NaNdO2 (space group I41/amd) by r²SCAN+rVV10 => formation enthalpy -2.9 eV/atom
ScPdSi (space group Pnma, No. 62), (101)-oriented surface, top layer ScSi, then Sc by DFT (r2SCAN) => work function Φ 3.5 eV
Ga8Se (space group I4/mmm, No. 139) by DFT (PBEsol) => formation enthalpy 0.0 eV/atom
CoPt(101) on top of HfB2(0001) by r²SCAN+rVV10 => work of separation 5.29 J/m2, shortest film–substrate distance 2.57 Å, ΔΦ (CoPt relative to HfB2) 0.215 eV
Ni3Sn4(100) on top of ZnSiN2(120) by r²SCAN+rVV10 => shortest film–substrate distance 1.84 Å
LaSi (space group Cmcm, No. 63) by DFT (r2SCAN) => magnetization M 0.1 Bohr magnetons per atom
ZrCoSi (space group Pnma) by DFT (r2SCAN) => thermal expansion coefficient along the a axis at room temperature 7.3 ppm/K, axial thermal expansivity (1/b)(db/dT) at room temperature 9.5 ppm/K, linear thermal expansion coefficient along the c axis at room temperature 6.3 ppm/K
AlNSeBr3 (space group P21/c) by r²SCAN+rVV10 => mh* (13° from c*) 3.3 m0, b-axis hole mass mh,b 6.9 m0, effective hole mass along a direction 13° from the a axis 11 m0
CsTbP4O12 (space group P21, No. 4) by r²SCAN shifted to the HSE06 gap (remark: 4f levels left out) => direct absorption edge (α = 1 μm⁻¹) 8.03 eV, theoretical absorption threshold measured from the band-gap energy 0.81 eV, direct absorption edge (α = 10 μm⁻¹) 8.78 eV, optical absorption coefficient for vertical transitions at a wavelength of 589 nm 0.00 per μm, theoretical maximum power conversion efficiency of a 0.5 μm thick solar cell from direct absorption 0.0 %
wurtsalt ZnZrN2 (space group P3m1) by r²SCAN+rVV10 => shear modulus μ 89 GPa, Young's modulus of elasticity 231 GPa
low-cristobalite AlPO4 by DFT (r2SCAN) => upper limit of the phonon spectrum 1259 cm⁻¹, frequency of the uppermost LO branch as q → 0 1259 cm⁻¹, first moment of the normalized phonon density of states 550 cm⁻¹, TD derived from the average phonon frequency 1055 K, width of the largest phonon bandgap 340 cm⁻¹, ZPE 102.3 meV/atom; vs measured: AlPO4 (α-quartz type, P3121): Debye temperature = 492.5 K (298 K, from elastic constants, ultrasonic pulse)
Sr3Ni2Ge4 (space group C2/m) by DFT (r2SCAN) => 3d-projected electron count per Ni site in the occupied bands 9.0, mean energy of the filled nickel 3d states measured from the Fermi level -1.66 eV, 4s-projected electron count per Ge site in the occupied bands 1.5, mean energy of the filled germanium 4s states measured from the Fermi level -8.48 eV, 4p-projected electron count per Ge site in the occupied bands 3.4, mean energy of the filled germanium 4p states measured from the Fermi level -2.42 eV